Within vdW-DF2, Cd1 H1 Na2 Sb1 in No. 123 is found to have a unit cell volume (5 atoms) of 110.8 Å³. Fe1 Mn2 N1 Pd1 in No. 123 was studied in DFT (LDA) (remark: doubtful), where its unit-cell volume equals 52.35 Å³ and its number of atoms in the cell equals 5. Within r2SCAN+rVV10, Cd2 O1 Te1 in No. 122 is found to have a conventional cell volume (Z = 4) of 374.7 Å³ and a volume per atom of 23.42 Å³. Within DFT-r2SCAN, C1 Cr1 Ta1 in No. 129 is found to have a unit cell volume of 144.1 Å³ and a number of formula units Z of 4. In1 La1 Y2 in No. 123 was studied in DFT-r2SCAN, where its volume of the conventional unit cell equals 124.2 Å³ and its number of formula units Z equals 1. Within DFT-r2SCAN, As3 Ge1 Nb2 in No. 115 is found to have a cell volume (6 atoms) of 104.2 Å³ and a volume per atom of 17.37 Å³. Within r2SCAN+U, Ag6 Co1 F12 in No. 2 is found to have a unit-cell volume of 272.3 Å³ and a number of atoms in the cell of 19. ZrWN2 in P-6m2 was studied in PET-OMAD-S (machine-learned potential), where its unit-cell volume equals 50.20 Å³ and its number of atoms in the cell equals 4.